Computed values

We ran PBE with spin-orbit coupling, by independent particles and with the shift to HSE06's gap, at 589 nm on rhombohedral Ba$_2$BiTaO$_6$ (gap: HSE06, wavelength: 589, thickness: 500) and found that its index of refraction at λ = 589 nm with spin–orbit interaction (if hν is below the direct bandgap) is 2.43 and its SOC-included birefringence at 589 nm (if the photon energy is less than the direct gap) is 0.019.